| Crystal | Symmetry | Method | Magnetization allowing for noncollinear spins [T] | net moment per magnetic atom from an unconstrained noncollinear calculation [Bohr magnetons] |
|---|---|---|---|---|
| Mg3MnFe4Mo4O16 | C2/m | r²SCAN+U | 0.33 | 0.99 |